Computed values

## orthorhombic Cs$_{2}$ZnI$_{3}$Cl [#71]
r2SCAN results
volume: 41 Å³ per atom

## orthorhombic Li$_{2}$CdSiS$_{4}$ [#31]
r2SCAN results
electron effective mass m*: 0.32 m0

## monoclinic Sr$_{4}$NiAu [#15]
r2SCAN results
D(E$_{F}$) with spin-orbit interaction: 0.64 per eV per atom

## Pm-3m NbRh3(111) on Fm-3m Th(111)
r2SCAN+rVV10 results
work of separation W$_{sep}$: 4.17 J m-2
closest atomic contact across the interface: 2.60 Å
ΔΦ (NbRh$_{3}$ relative to Th): 1.50 eV